Computed values

Ti2NiPdSn2 (Pm) | r2SCAN with spin–orbit coupling | r2SCAN gap with the coupling 0.32 eV
Nb1 Pt1 Se4 (P2/m, No. 10) | DFT (LDA) | density of states within about 0.2 eV of the Fermi level 0.568 states/eV per atom
Ag1 Al1 Zr1 (Pnma, No. 62) | DFT-r2SCAN | width of hyperbolic range 0.00 eV | mean interband ε2 from 800 to 2500 nm 45
La1 Si3 Ta1 (P63/mmc, No. 194) | PET-OMAD-S (machine-learned potential) | lowest optical phonon at the zone centre (negative if imaginary) 83.14 cm⁻¹